Computed values

orthorhombic C2H5LiO2 in Pbca | r²SCAN+rVV10 | B_0 20 GPa
trigonal Sr3Mg2Cu2As4 in P-3m1, C_As center, 2d position, fractional coordinates 1/3, 2/3, 0.61, growth conditions that best promote this defect | r²SCAN with HSE06 band edges | formation energy at the VBM for charge state 0 2.65 eV | formation energy at the VBM for charge state -1 2.67 eV